Simulation summary

[r²SCAN] Mn5Ga [Cmmm], (010) slab (remark: on the Mn side of (010), nearest to Mn): r2SCAN activation energy for dissociation of adsorbed H2O = 0.30 eV, transition-state (TS) energy for H2O splitting at the r2SCAN level = -0.247 eV
[r²SCAN] Nb2AlC MAX phase [P63/mmc], (10-10) surface (remark: on (10−10), next to Nb): r2SCAN activation energy for dissociation of adsorbed H2O = 0.40 eV, transition-state (TS) energy for H2O splitting at the r2SCAN level = -0.356 eV